With PBEsol, we obtain for CaF2-type nickel disilicide a unit cell volume of 156.6 Å³, a number of atoms in the cell of 12 and a volume per atom of 13.05 Å³.
With r²SCAN, we obtain for C8 K1 Nb12 Se8 in P3m1, #156 a cell volume V of 529.0 Å³ and a number of atoms in the cell of 29.
Calculations on O8 Sn3 Ti1 in C222, #21 with HSE06 yield a unit cell volume of 312.5 Å³ and a number of formula units Z of 2.
Calculations on Ag1 Au1 B2 S4 in I$\bar{4}$, #82 with PET-MAD-S 1.6 (machine-learned potential) yield a unit cell volume of 255.8 Å³ and a number of atoms in the cell of 16.
With r²SCAN, we obtain for HfTi4Bi in C2/m a conventional cell volume of 231.7 Å³ and a number of formula units Z of 2.
With PBE+D3, we obtain for cesium lead trichloride in Amm2, #38 a unit cell volume of 735.1 Å³ and a number of atoms in the cell of 20.
With r²SCAN, we obtain for Ag1 Al2 Ga1 Os2 in P4mm, #99 a unit cell volume (6 atoms) of 86.34 Å³.
With r²SCAN, we obtain for Ag1 Li1 S1 in Cmme, #67 a volume of the unit cell of 228.5 Å³ and a number of formula units Z of 4.
With r²SCAN, we obtain for Po1 Sr2 Te1 in P4/nmm, #129 a volume of the conventional unit cell of 311.8 Å³ and a number of formula units Z of 2.
Calculations on Mg1 Te4 Zn3 in I$\bar{4}$2m, #121 with r2SCAN+rVV10 yield a cell volume (16 atoms) of 470.4 Å³.
Calculations on Br1 Cl5 Rb2 in P2$_1$/m, #11 with r2SCAN+rVV10 yield a unit cell volume of 473.1 Å³, a number of formula units Z of 2 and a volume per atom of 29.57 Å³.
With PBE, we obtain for B2 ScRu in Pm$\bar{3}$m, #221 a volume of the unit cell (Z = 1) of 33.02 Å³ and a volume per atom of 16.51 Å³.
With r2SCAN+rVV10, we obtain for C11H10O4 in P-1 a volume of the unit cell (50 atoms) of 466.5 Å³.
With SevenNet-0 (machine-learned potential), we obtain for Lu2 Mg1 O4 in I4/mmm, #139 a conventional cell volume of 163.4 Å³, a number of atoms in the cell of 14 and a volume per atom of 11.67 Å³.
With r²SCAN, we obtain for RbZn2As2H in P3m1 a volume of the unit cell (6 atoms) of 131.9 Å³.
Calculations on hexagonal antiperovskite Ba$_3$BiN with r2SCAN+rVV10 yield a cell volume of 335.0 Å³, a number of atoms in the cell of 10 and a volume per atom of 33.50 Å³.